{"formula": "Pd15Th4Tl", "sg": "P4/m", "xc": "DFT-r2SCAN", "formation energy [eV per atom]": -0.84}
{"formula": "Ge3LaPd", "sg": "P2/m", "xc": "DFT-r2SCAN", "unscreened plasma energy of the conduction electrons [eV]": 3.72, "minimum unscreened plasma energy over polarizations [eV]": 2.29, "lowest plasmon frequency [eV]": 14.08, "solar absorptivity of the opaque material [%]": 45, "daylight transmission at 10 nm thickness [%]": 24, "hyperbolic bandwidth [eV]": 0.00}
{"formula": "Gd3Si5–CdTe(110) interface", "xc": "r²SCAN with HSE06 band edges", "remark": "this method failed a lab check: a barrier's change between two contacts on one III–V crystal; this method failed a lab check: a barrier's change between two nitrides or other such compounds on Si or Ge; 4f levels left out", "φ_Bn [eV]": 0.00919, "φ_Bp [eV]": 1.23}
{"formula": "orthorhombic S2Si", "xc": "B3LYP", "calculated largest energy gap near the Fermi level [eV]": 4.210, "calculated energy gap between occupied and unoccupied states [eV]": 4.210}
{"formula": "Au2CoSc3", "sg": "P4/mmm", "xc": "DFT-r2SCAN", "remark": "metallic, and in good metals electrons carry most of the heat", "B/G": 2.42, "speed of sound (longitudinal) [km/s]": 4.37, "S-wave velocity V_S [km/s]": 2.26, "mean sound velocity v_m [km/s]": 2.53, "Debye temperature T_D [K]": 286, "lower limit of lattice thermal conductivity [W/m-K]": 0.72}
{"formula": "CaBiFeTiO6", "sg": "R3", "xc": "derived from displacements and Berry phases for the dielectric response (r²SCAN+U)", "mean infrared-active phonon frequency [cm⁻¹]": 146}
{"formula": "CdMg2Se2Te", "sg": "Cmc21", "xc": "r²SCAN+rVV10", "formation energy [eV per atom]": -1.10}
{"formula": "C15 TiCo2", "sg": "Fd-3m", "xc": "DFT-r2SCAN", "formation energy [eV per atom]": -0.22}
{"formula": "B2CLaPt2", "sg": "I4/mmm", "case": "N_C defect, on 1 of 5 sublattice sites", "xc": "DFT-HSE06", "ΔE_sub [eV]": -1.81}
{"formula": "MoSi", "sg": "Pnma", "xc": "DFT-r2SCAN", "optical reflectivity R at 450 nm [%]": 45, "optical reflectivity R at 550 nm [%]": 49, "optical reflectivity R at 633 nm [%]": 54, "optical reflectivity R at 650 nm [%]": 55}
{"formula": "ScRhAs", "sg": "P-62m", "xc": "DFT-r2SCAN", "density of states at the Fermi level [per eV per atom]": 0.66}
{"formula": "I5PSr4", "sg": "C2/m", "xc": "r²SCAN+rVV10", "P-site V_zz [×10²¹ V/m²]": -0.38, "P quadrupolar asymmetry parameter η_Q": 0.27}
{"formula": "MgN8Na4Np3", "sg": "R-3m", "xc": "DFT-r2SCAN", "cohesive energy (E_coh) [eV per atom]": 4.56, "ρ [g/cc]": 7.04, "formation energy with SOC [eV per atom]": -1.021}
{"formula": "Ba2Au4SnSb3", "sg": "P-4m2", "xc": "r²SCAN+rVV10", "atomic volume [Å³/atom]": 26.2}
{"formula": "ZrMnGe", "sg": "P4/nmm", "xc": "DFT-r2SCAN", "magnetic moment per atom [μB per atom]": 1.18}
{"formula": "Fe2P2Y", "sg": "I4/mmm", "xc": "DFT-r2SCAN", "remark": "metallic, and in good metals electrons carry most of the heat", "B/G": 0.95, "speed of sound (longitudinal) [km/s]": 6.42, "S-wave velocity V_S [km/s]": 4.25, "mean sound velocity v_m [km/s]": 4.65, "Debye temperature T_D [K]": 575, "lower limit of lattice thermal conductivity [W/m-K]": 1.4}
{"formula": "AsLa4SeTe2", "sg": "P2/m", "xc": "r²SCAN+rVV10", "CIE L*": 50, "a* value": -7, "yellowness (b*)": -9, "C*_ab": 12}
{"formula": "CuP10", "sg": "P-1", "xc": "r²SCAN+rVV10", "shear modulus [GPa]": 21.5, "Young's modulus (Y) [GPa]": 51.7, "Poisson's ratio": 0.20, "ρ [g/cc]": 2.79, "bulk modulus of elasticity [GPa]": 20.0, "universal anisotropy factor A_U": 4.4}
{"formula": "Ca2Pt2Zn3", "sg": "C2/m", "xc": "DFT-r2SCAN", "shear modulus [GPa]": 29.2, "Young's modulus (Y) [GPa]": 76.6, "Poisson's ratio": 0.31, "ρ [g/cc]": 8.07, "bulk modulus of elasticity [GPa]": 61.7, "universal anisotropy factor A_U": 1.5}
{"formula": "Cu2InSn4", "sg": "R-3m", "case": "-1% equibiaxial strain in (11-20)", "xc": "DFT-r2SCAN", "unit-cell parameter c [angstrom]": 27.62, "ρ [g/cc]": 7.471, "average nearest-neighbor distance ⟨d_NN⟩ [angstrom]": 2.737, "smallest first-neighbour distance of indium [angstrom]": 2.761, "distance from In to its farthest first-shell neighbor [angstrom]": 3.105, "ε_⊥ (normal to the (11-20) plane) [%]": 1.117}
{"formula": "Rb3NaFe2Cl8", "sg": "C2/m", "xc": "r²SCAN+U+rVV10", "atomic volume [Å³/atom]": 29.0}
{"formula": "SrBiO3(010) (P21/c) on an InP(110) (F-43m) substrate", "xc": "r²SCAN+rVV10 with HSE06 band edges", "valence band offset (SrBiO3 relative to InP) [eV]": -0.336, "conduction band offset (SrBiO3 relative to InP) [eV]": -0.628}
{"formula": "theta-CFe3", "xc": "DFT-r2SCAN", "CIE L*": 81, "a* value": 0.00, "yellowness (b*)": 4, "C*_ab": 4}
{"formula": "CaS4Sc2", "sg": "Pnma", "case": "Co_Sc defect, 4c site (0.09, 0.25, 0.9)", "xc": "r²SCAN with HSE06 band edges", "emission FWHM at room temperature for electron capture in charge state +1 [eV]": 0.33}